DFT results

According to r²SCAN, Th2Zn17-type Sm2Zn17 has a unit cell volume (hexagonal axes) of 893.2 Å³ and a number of atoms in the cell of 57.

According to PET-OMAD-S (machine-learned potential), Ga4AlP3As2 in F222 has a unit cell volume of 846.3 Å³ and a number of formula units Z of 4.

According to PBEsol, Sr6AsN in #12 has a unit cell volume (Z = 2) of 608.5 Å³.

According to SevenNet-0 (machine-learned potential), WAl12 in #204 has a unit cell volume of 436.6 Å³ and a number of atoms in the cell of 26.

According to r2SCAN+D3(BJ), C2N4O4S3 in #15 has a unit cell volume of 775.3 Å³ and a number of formula units Z of 4.

According to r²SCAN, MgSi(BO3)2 in #148 has a unit cell volume (hexagonal axes) of 245.1 Å³ and a number of formula units Z of 3.

At the B3LYP level, CsCl-type LaAg in Pm-3m shows a unit cell volume of 59.20 Å³ and a number of atoms in the cell of 2.

According to AM05, LuN in Fm-3m has a unit cell volume of 104.6 Å³, a number of formula units Z of 4 and a volume per atom of 13.07 Å³.